Calculated properties

Calculations on hexagonal InAg2Ca4 [P63/mmc, #194] with DFT (r2SCAN) yield an unscreened intraband plasma energy of 2.77 eV, a smallest principal Drude plasma energy ħω_p of 2.68 eV, a lowest plasmon energy ħω_pl of 10.13 eV, a localised surface plasmon Q factor (−ε1/ε2) for 633 nm light of 1.2, a solar-weighted absorptance of an optically thick sample of 33 % and a luminous transmittance T_lum for a 10 nm thin film of 50 %. Calculations on orthorhombic BiAlMg14 [Amm2, #38] with DFT (r2SCAN) yield an unscreened intraband plasma energy of 5.10 eV, a smallest principal Drude plasma energy ħω_p of 4.99 eV, a lowest plasmon energy ħω_pl of 11.49 eV, a localised surface plasmon Q factor (−ε1/ε2) for 633 nm light of 2.1, a solar-weighted absorptance of an optically thick sample of 13 % and a luminous transmittance T_lum for a 10 nm thin film of 20 %. Calculations on Y2Cu3Ga [Imm2] with DFT (r2SCAN) yield an unscreened intraband plasma energy of 4.57 eV, a smallest principal Drude plasma energy ħω_p of 4.16 eV, a lowest plasmon energy ħω_pl of 13.00 eV, a localised surface plasmon Q factor (−ε1/ε2) for 633 nm light of 0.95, a solar-weighted absorptance of an optically thick sample of 32 % and a luminous transmittance T_lum for a 10 nm thin film of 42 %. Calculations on trigonal Ga2Ti4CN [P-3m1, #164] with DFT (r2SCAN) yield an unscreened intraband plasma energy of 3.28 eV, a smallest principal Drude plasma energy ħω_p of 2.67 eV, a lowest plasmon energy ħω_pl of 16.11 eV, a solar-weighted absorptance of an optically thick sample of 46 %, a luminous transmittance T_lum for a 10 nm thin film of 20 % and a width of the hyperbolic frequency range of 0.00 eV. Calculations on orthorhombic SnAl2Pd8 [Immm, #71] with DFT (r2SCAN) yield an unscreened intraband plasma energy of 5.16 eV, a smallest principal Drude plasma energy ħω_p of 4.87 eV, a localised surface plasmon Q factor (−ε1/ε2) for 633 nm light of 0.37, a solar-weighted absorptance of an optically thick sample of 34 %, a luminous transmittance T_lum for a 10 nm thin film of 23 % and a width of the hyperbolic frequency range of 0.00 eV. Calculations on tetragonal Fe4Ta3Ti [P4/mmm, #123] with DFT (r2SCAN) yield an unscreened intraband plasma energy of 4.48 eV, a smallest principal Drude plasma energy ħω_p of 3.63 eV, a lowest plasmon energy ħω_pl of 20.94 eV, a solar-weighted absorptance of an optically thick sample of 43 %, a luminous transmittance T_lum for a 10 nm thin film of 19 % and a width of the hyperbolic frequency range of 0.00 eV. With DFT (r2SCAN), we obtain for orthorhombic Ni2ZrSc3 [Pmc21, #26] an unscreened intraband plasma energy of 2.41 eV, a smallest principal Drude plasma energy ħω_p of 2.19 eV, a lowest plasmon energy ħω_pl of 13.79 eV, a solar-weighted absorptance of an optically thick sample of 48 %, a luminous transmittance T_lum for a 10 nm thin film of 26 % and a width of the hyperbolic frequency range of 0.00 eV. With DFT (r2SCAN), we obtain for tetragonal Ga8PtSc2 [P4/mmm, #123] an unscreened intraband plasma energy of 5.42 eV, a smallest principal Drude plasma energy ħω_p of 3.81 eV, a lowest plasmon energy ħω_pl of 14.64 eV, a localised surface plasmon Q factor (−ε1/ε2) for 633 nm light of 0.16, a solar-weighted absorptance of an optically thick sample of 34 % and a luminous transmittance T_lum for a 10 nm thin film of 16 %. With DFT (r2SCAN), we obtain for tetragonal Ga2PdRh2 [P4/mbm, #127] an unscreened intraband plasma energy of 4.70 eV, a smallest principal Drude plasma energy ħω_p of 4.36 eV, a lowest plasmon energy ħω_pl of 13.32 eV, a localised surface plasmon Q factor (−ε1/ε2) for 633 nm light of 0.50, a solar-weighted absorptance of an optically thick sample of 35 % and a luminous transmittance T_lum for a 10 nm thin film of 29 %. Calculations on tetragonal AlZrSc [P4/nmm, #129] with DFT (r2SCAN) yield an unscreened intraband plasma energy of 3.15 eV, a smallest principal Drude plasma energy ħω_p of 1.83 eV, a lowest plasmon energy ħω_pl of 15.07 eV, a localised surface plasmon Q factor (−ε1/ε2) for 633 nm light of 0.06, a solar-weighted absorptance of an optically thick sample of 42 % and a luminous transmittance T_lum for a 10 nm thin film of 26 %. With DFT (r2SCAN), we obtain for monoclinic Al8GaRh2 [C2/m, #12] an unscreened intraband plasma energy of 4.53 eV, a smallest principal Drude plasma energy ħω_p of 3.96 eV, a lowest plasmon energy ħω_pl of 17.66 eV, a solar-weighted absorptance of an optically thick sample of 39 %, a luminous transmittance T_lum for a 10 nm thin film of 13 % and a width of the hyperbolic frequency range of 0.00 eV. Calculations on cubic GaRhRuNb [F-43m, #216] with DFT (r2SCAN) yield an unscreened intraband plasma energy of 2.92 eV, a lowest plasmon energy ħω_pl of 15.54 eV, a solar-weighted absorptance of an optically thick sample of 49 %, a luminous transmittance T_lum for a 10 nm thin film of 17 % and an average interband ε₂ between 800 and 2500 nm of 19. Calculations on Sr2Rh4ZnSb3 [P-4m2] with DFT (r2SCAN) yield an unscreened intraband plasma energy of 3.56 eV, a smallest principal Drude plasma energy ħω_p of 3.21 eV, a lowest plasmon energy ħω_pl of 13.40 eV, a localised surface plasmon Q factor (−ε1/ε2) for 633 nm light of 0.06, a solar-weighted absorptance of an optically thick sample of 43 % and a luminous transmittance T_lum for a 10 nm thin film of 33 %. Calculations on La2ZnO2 [I4/mmm] with DFT (r2SCAN) yield an unscreened intraband plasma energy of 3.44 eV, a smallest principal Drude plasma energy ħω_p of 1.61 eV, a lowest plasmon energy ħω_pl of 2.65 eV, a transparency window width above the plasmon energy of 0.00 eV, a solar-weighted absorptance of an optically thick sample of 60 % and a luminous transmittance T_lum for a 10 nm thin film of 71 %. With DFT (r2SCAN), we obtain for orthorhombic Rh3Ca2P3 [Immm, #71] an unscreened intraband plasma energy of 2.78 eV, a smallest principal Drude plasma energy ħω_p of 1.87 eV, a lowest plasmon energy ħω_pl of 18.02 eV, a localised surface plasmon Q factor (−ε1/ε2) for 633 nm light of 0.09, a solar-weighted absorptance of an optically thick sample of 46 % and a luminous transmittance T_lum for a 10 nm thin film of 31 %. With DFT (r2SCAN), we obtain for rhombohedral Zn3Au4 [R-3, #148] an unscreened intraband plasma energy of 7.64 eV, a smallest principal Drude plasma energy ħω_p of 7.35 eV, a localised surface plasmon Q factor (−ε1/ε2) for 633 nm light of 1.9, a solar-weighted absorptance of an optically thick sample of 18 %, a luminous transmittance T_lum for a 10 nm thin film of 36 % and a width of the hyperbolic frequency range of 0.00 eV.